LiAg5Br6 (space group P3m1, trigonal) was studied in r²SCAN+rVV10 shifted to the HSE06 gap, where its index of refraction at 589 nm for light polarized perpendicular to the c-axis equals 2.06 and its refractive index along the c axis at 589 nm equals 2.12. Within r²SCAN+rVV10 shifted to the HSE06 gap, RbCaZnCl5 (space group C2/c, monoclinic) is found to have an index of refraction at 589 nm along a principal axis tilted 13° from a of 1.65, a n_b(589 nm) of 1.66 and a principal index of refraction at λ = 589 nm with vibration direction 10° from c of 1.66. Within r²SCAN shifted to the HSE06 gap+SOC, I-AuBr (space group I41/amd) is found to have an index of refraction at 589 nm for light polarized perpendicular to the c-axis of 2.53 and a refractive index along the c axis at 589 nm of 2.75. Within r²SCAN+rVV10 shifted to the HSE06 gap, Na6MoAs4 (space group P63mc) is found to have an index of refraction at 589 nm for light polarized perpendicular to the c-axis of 2.65 and a refractive index along the c axis at 589 nm of 2.33. Within r²SCAN shifted to the HSE06 gap, KNaS (space group Pnma) is found to have a refractive index along the a axis at 589 nm of 1.91, a n_b(589 nm) of 1.91 and a refractive index along the c axis at 589 nm of 1.93. Within r²SCAN shifted to the HSE06 gap, CsBa2PuO6 (space group P21/c) is found to have a principal index of refraction at λ = 589 nm with vibration direction 21° from c of 2.08, a n_b(589 nm) of 2.08 and an index of refraction at 589 nm along a principal axis tilted 12° from a of 2.11. Within r²SCAN+rVV10 shifted to the HSE06 gap, C9H14O4S (space group P-1, triclinic) is found to have an index of refraction at 589 nm along a principal axis tilted 38° from a of 1.58, a refractive index at 589 nm in a direction 11° from the b axis of 1.62 and a principal index of refraction at λ = 589 nm with vibration direction 29° from c of 1.68. Within r²SCAN+rVV10 shifted to the HSE06 gap, LaCuPI (space group R-3m, rhombohedral) is found to have an index of refraction at 589 nm for light polarized perpendicular to the c-axis of 3.96 and a refractive index along the c axis at 589 nm of 3.76. Within r²SCAN+rVV10 shifted to the HSE06 gap, PuBr3Cl (space group Imma, orthorhombic) is found to have a refractive index along the a axis at 589 nm of 2.16, a n_b(589 nm) of 2.77 and a refractive index along the c axis at 589 nm of 2.02. Within r²SCAN shifted to the HSE06 gap, Cs3Rb3Zn2O5 (space group Cm, monoclinic) is found to have a principal index of refraction at λ = 589 nm with vibration direction 33° from c of 1.80, a n_b(589 nm) of 1.87 and an index of refraction at 589 nm along a principal axis tilted 38° from a of 1.88. Within r²SCAN shifted to the HSE06 gap, Ga2(HPO3)3 (space group P63/m) is found to have an index of refraction at 589 nm for light polarized perpendicular to the c-axis of 1.62 and a refractive index along the c axis at 589 nm of 1.64. Experimentally, N2 (solid) has a refractive index of 1.22 (at 488 nm, 60 K) and a refractive index of 1.22 (4 K). Within r²SCAN+rVV10 shifted to the HSE06 gap, N (space group P42/mnm) is found to have an index of refraction at 589 nm for light polarized perpendicular to the c-axis of 1.41 and a refractive index along the c axis at 589 nm of 1.27. Li2BaGeTeSe3 (space group Cm, monoclinic) was studied in r²SCAN+rVV10 shifted to the HSE06 gap, where its index of refraction at 589 nm along a principal axis tilted 11° from a equals 2.54, its n_b(589 nm) equals 2.55 and its principal index of refraction at λ = 589 nm with vibration direction 50° from c equals 2.64. Within r²SCAN shifted to the HSE06 gap, BiPtF7 (space group P21/c, monoclinic) is found to have a n_b(589 nm) of 1.79, an index of refraction at 589 nm along a principal axis tilted 17° from a of 1.82 and a principal index of refraction at λ = 589 nm with vibration direction 45° from c of 1.83. Zn2FeTa2O8 (space group C2/c, monoclinic) was studied in r²SCAN+U shifted to the HSE06 gap, where its index of refraction at 589 nm along a principal axis tilted 27° from a equals 2.15, its n_b(589 nm) equals 2.16 and its principal index of refraction at λ = 589 nm with vibration direction 28° from c equals 2.19. Cs2KRuO4 (space group I-4) was studied in r²SCAN shifted to the HSE06 gap, where its index of refraction at 589 nm for light polarized perpendicular to the c-axis equals 2.04 and its refractive index along the c axis at 589 nm equals 1.87. Within r²SCAN shifted to the HSE06 gap, BaBiO2I (space group Cmcm, orthorhombic) is found to have a refractive index along the a axis at 589 nm of 2.17, a n_b(589 nm) of 2.10 and a refractive index along the c axis at 589 nm of 2.21. K2PaTaO6 (space group P4mm, tetragonal) was studied in r²SCAN shifted to the HSE06 gap, where its index of refraction at 589 nm for light polarized perpendicular to the c-axis equals 1.99 and its refractive index along the c axis at 589 nm equals 1.98. C12H34N2Nd2O26P4 (space group P-1, triclinic) was studied in r²SCAN+rVV10 shifted to the HSE06 gap, where its index of refraction at 589 nm along a principal axis tilted 37° from a equals 1.56, its principal index of refraction at λ = 589 nm with vibration direction 33° from c equals 1.60 and its refractive index at 589 nm in a direction 47° from the b axis equals 1.62. Within r²SCAN+rVV10 shifted to the HSE06 gap, NaSrGaP2 (space group C2/m, monoclinic) is found to have a n_b(589 nm) of 3.10, an index of refraction at 589 nm along a principal axis tilted 60° from a of 3.16 and a principal index of refraction at λ = 589 nm with vibration direction 20° from c of 3.27. Within r²SCAN+rVV10 shifted to the HSE06 gap, RbLiZnPo2 (space group I-4m2, tetragonal) is found to have an index of refraction at 589 nm for light polarized perpendicular to the c-axis of 3.04 and a refractive index along the c axis at 589 nm of 2.96. RbPuBr6 (space group C2/m, monoclinic) was studied in r²SCAN+rVV10 shifted to the HSE06 gap, where its principal index of refraction at λ = 589 nm with vibration direction 36° from c equals 2.43, its n_b(589 nm) equals 2.39 and its index of refraction at 589 nm along a principal axis tilted 51° from a equals 2.50. As measured, HfS2 (P-3m1) has a refractive index of 2.49. Within GW (G0W0 from r²SCAN), HfS2 (space group P-6m2) (remark: doubtful) is found to have a refractive index at 589 nm of 3.158 and a k (589 nm) of 0.297. Within r²SCAN shifted to the HSE06 gap, Rb2Pu3O8(TeO3)2 (space group P-1) is found to have a principal index of refraction at λ = 589 nm with vibration direction 5° from c of 1.94, a refractive index at 589 nm in a direction 31° from the b axis of 2.00 and an index of refraction at 589 nm along a principal axis tilted 15° from a of 2.10.